triclinic C16H11Cl4CsO6 (#2) was studied in HSE, where its calculated smallest direct gap equals 4.67 eV and its calculated band gap including spin-orbit coupling equals 4.51 eV.
rhombohedral Ga2Al3 (#166) was studied in r²SCAN, where its D(E_F) equals 0.40 per eV per atom.